Calculated properties

BiTeO4 (Cc) by r²SCAN => bulk over shear modulus 2.03, longitudinal sound speed 4.12 km/s, transverse sound speed 2.25 km/s, mean sound speed 2.50 km/s, Debye temperature 309 K, minimum lattice thermal conductivity 0.82 W/(m K)
tetragonal GaO6SbZr (P42nm, no. 102), at T = 300 K by r²SCAN => cubic forces at classical thermal displacements percent of harmonic 14, four phonon percent of heat carrying phonons scattering 4, tunnelling percent of conductivity 6